Fm-3m MgO(100) on F-43m HfPdSn(100) / r2SCAN+rVV10 / interfacial work of separation 0.658 J m⁻² / minimum atom–atom distance between film and substrate 2.28 angstrom / interface dipole potential -1.04 eV
SrNiRuGe2 (space group I-4m2, #119) / r²SCAN / shear modulus μ 54.7 GPa / Young's modulus 134 GPa / transverse contraction ratio 0.23 / density 7.03 g/cm3 / bulk modulus (K) 74.3 GPa / universal anisotropy index A^U 1.1
Sc2Cu2In (space group P4/mbm, #127), neutral missing In atom, In-rich conditions / r²SCAN (remark: ends as Cu on In's site beside a vacancy of Cu) / energy of formation 2.29 eV
Ca0.108Mg0.892O (space group Fm-3m, #225), random alloy / r²SCAN / ΔH_mix 48.9 meV atom⁻¹ / regular solution parameter Ω 1.018 eV per shared site / density 3.56 g/cm3 / excess volume relative to Vegard's law 0.9 %
Sr3RuO6 (space group C2/m, #12), under uniaxial strain of -1.5% in the [100] direction, other dimensions fixed / HSE / net magnetization 0.20 μB/atom
Sb4O5F2 (space group P21/c, #14) / r2SCAN+rVV10 / stiffness coefficient c44 37.4 GPa / stiffness coefficient c55 24.0 GPa / stiffness coefficient c66 1.9 GPa / stiffness coefficient c15 2.3 GPa / stiffness coefficient c25 3.8 GPa / stiffness coefficient c35 -6.6 GPa
Ni9CuSb2 (space group P4/mmm, #123) / r²SCAN / number of 3d electrons per nickel atom in filled states 8.9 / mean energy of the filled nickel 3d states measured from the Fermi level -1.93 eV / number of 3d electrons per copper atom in filled states 9.7 / mean energy of the filled copper 3d states measured from the Fermi level -2.80 eV / number of 5s electrons per antimony atom in filled states 1.6 / mean energy of the filled antimony 5s states measured from the Fermi level -10.93 eV
Ba2MgPd3Sn4 (space group P-4m2, #115) / r²SCAN / absorption cross section per particle volume (C_abs/V) for a small sphere immersed in water, 400 to 700 nm 30 μm²/μm³ / absorption cross section per particle volume (C_abs/V) for a small sphere immersed in water, 700 to 1350 nm 6.5 μm²/μm³